{"compound": "KDySe2", "space_group": "R-3m", "method": "r2SCAN+rVV10", "remark": "4f moments left out", "magnetic moment per formula unit [μB]": 0.00}
{"compound": "ZrRhCu2", "space_group": "I4/mmm", "method": "r2SCAN+rVV10", "magnetic moment per formula unit [μB]": 0.00}
{"compound": "TlNb6Te3S5", "space_group": "P-6", "method": "r2SCAN", "magnetic moment per formula unit [μB]": 0.00}
{"compound": "In2ThF6", "space_group": "P-62m", "method": "HSE06", "magnetic moment per formula unit [μB]": 0.00}